{"formula": "monoclinic Sn2NiTi8", "sg": "Cm, No. 8", "xc": "r2SCAN", "unit cell volume (Z = 2) [Å³]": 379.9, "volume per atom [Å³]": 17.27}
{"formula": "cubic MnCuRb2F6", "sg": "Fm-3m, No. 225", "xc": "PBE+U", "unit cell volume (40 atoms) [Å³]": 601.2, "volume per atom [Å³]": 15.03}
{"formula": "orthorhombic Au2Os2Th5", "sg": "Cmce, No. 64", "xc": "r2SCAN", "unit cell volume (Z = 4) [Å³]": 945.4}
{"formula": "YPtGa", "sg": "Pnma", "xc": "r2SCAN", "unit cell volume [Å³]": 233.3, "number of atoms in the cell": 12}
{"formula": "orthorhombic IrLa2B10", "sg": "Pbam, No. 55", "xc": "r2SCAN", "unit cell volume [Å³]": 283.1, "number of atoms in the cell": 26, "volume per atom [Å³]": 10.89}
{"formula": "A15 molybdenum", "xc": "PBEsol", "unit cell volume (8 atoms) [Å³]": 124.7, "volume per atom [Å³]": 15.59}
{"formula": "monoclinic ZrPtBa3Se2S4", "sg": "P2_1/c, No. 14", "xc": "r2SCAN", "unit cell volume [Å³]": 1217, "number of formula units Z": 4}
{"formula": "epsilon-SnCu3", "sg": "Pmmn, No. 59", "xc": "PBE", "unit cell volume [Å³]": 119.5, "number of formula units Z": 2}
{"formula": "V", "sg": "Im-3m", "xc": "PBE", "unit cell volume (2 atoms) [Å³]": 26.93, "volume per atom [Å³]": 13.46}
{"formula": "Hf2Au", "sg": "I4/mmm", "xc": "OFR2", "unit cell volume (6 atoms) [Å³]": 119.3, "volume per atom [Å³]": 19.89}
{"formula": "rhombohedral MoKCl6", "sg": "R-3, No. 148", "xc": "PBEsol", "unit cell volume (hexagonal axes, Z = 3) [Å³]": 672.6}
{"formula": "cubic Cs3OI", "sg": "Pm-3m, No. 221", "xc": "PBEsol", "unit cell volume [Å³]": 196.0, "number of formula units Z": 1, "volume per atom [Å³]": 39.20}
{"formula": "monoclinic Hf3S3Se2Te", "sg": "Cm, No. 8", "xc": "rev-vdW-DF2", "unit cell volume [Å³]": 441.2, "number of atoms in the cell": 18, "volume per atom [Å³]": 24.51}
{"formula": "orthorhombic zirconium orthosilicate", "sg": "Cmmm, No. 65", "xc": "r2SCAN", "unit cell volume [Å³]": 123.7, "number of formula units Z": 2}
{"formula": "tetragonal PdPt4MgSb", "sg": "P4/mmm, No. 123", "xc": "LDA", "unit cell volume (7 atoms) [Å³]": 113.9}
{"formula": "CoSc7Br12", "sg": "R-3", "xc": "r2SCAN+rVV10", "unit cell volume (hexagonal axes, 60 atoms) [Å³]": 1568}
{"formula": "tetragonal KRuO3H", "sg": "I4_1/amd, No. 141", "xc": "r2SCAN", "unit cell volume (Z = 8) [Å³]": 596.6, "volume per atom [Å³]": 12.43}
{"formula": "hexagonal Al3CoGd8", "sg": "P6_3mc, No. 186", "xc": "PBE+U", "unit cell volume (24 atoms) [Å³]": 642.7}
{"formula": "orthorhombic GaCs2F5", "sg": "Pnma, No. 62", "xc": "r2SCAN+rVV10", "unit cell volume (32 atoms) [Å³]": 568.0}
{"formula": "KAlTe2", "sg": "I4/mcm", "xc": "r2SCAN+rVV10", "unit cell volume (16 atoms) [Å³]": 507.5}
{"formula": "cubic GaLuSc6O", "sg": "F-43m, No. 216", "xc": "r2SCAN", "unit cell volume (Z = 4) [Å³]": 753.8}
{"formula": "rhombohedral Ga3ZnCu3", "sg": "R-3m, No. 166", "xc": "r2SCAN", "unit cell volume (hexagonal axes) [Å³]": 607.7, "number of atoms in the cell": 42, "volume per atom [Å³]": 14.47}
{"formula": "orthorhombic MgSrH4", "sg": "Cmc2_1, No. 36", "xc": "r2SCAN", "unit cell volume [Å³]": 297.4, "number of atoms in the cell": 24}
{"formula": "rhombohedral TiAl3Li2Cs3F18", "sg": "R3m, No. 160", "xc": "r2SCAN", "unit cell volume (hexagonal axes, 81 atoms) [Å³]": 1337}